Computed values

Boltzmann equation in r2SCAN+U run on MnMgF4 (space group Cmmm), temperature: 300 finished: mean relative phonon linewidth at 300 K (BTE, r2SCAN+U) = 2.28 %, coherence fraction κC/κL at 300 K (r2SCAN+U, BTE) = 3.78 %